Simulation summary

At the HSE06 hybrid DFT level, NaBaSb (space group F-43m) shows a calculated direct gap Eg^dir of 2.17 eV.
According to an optimally tuned hybrid with spin-orbit coupling, KCdCl3 (space group Pnma) has a calculated band gap of 7.1 eV.